Simulation summary

| Crystal | Symmetry | Method | Result |
|---|---|---|---|
| HfTiNb4 | P-1 | r2SCAN | states at Fermi level with spin-orbit coupling 1.33 per eV per atom; cohesive energy with spin-orbit coupling 5.96 eV/atom |
| TlCuSnTe3 | P21/m | r2SCAN+rVV10 | states at Fermi level with spin-orbit coupling 0.40 per eV per atom |
| CaPtPb | Pnma | r2SCAN | states at Fermi level with spin-orbit coupling 0.47 per eV per atom |
| La4SnAs2Se | P2/m | r2SCAN+rVV10 | states at Fermi level with spin-orbit coupling 0.20 per eV per atom |